Simulation summary

Calculations on Al$_{2}$LaGe$_{2}$ [P$\bar{3}$m1] with rSCAN (remark: doubtful: it includes the strain energy of another functional's geometry) yield an E$_{f}$ of -0.6 eV atom⁻¹.
With PBE, we obtain for rhodium monoarsenide (RhAs) [P2$_{1}$3] an E$_{f}$ of -0.3 eV atom⁻¹.
With r²SCAN, we obtain for HfPbN$_{2}$ [P4/nmm] an E$_{f}$ of -0.9 eV atom⁻¹.
With r²SCAN, we obtain for Cs2Be2(SO4)3 [Imm2] an E$_{f}$ of -1.9 eV atom⁻¹.